First-principles data

Task: estimate the r²SCAN result for cubic Pd2PtSn (space group F-43m, No. 216).
Answer: N(EF) 0.41 per eV per atom

Q: What does r2SCAN+U give for monoclinic MnV2(PO4)3 (space group C2/c, No. 15)?
A: The N(EF) is 0.16 per eV per atom.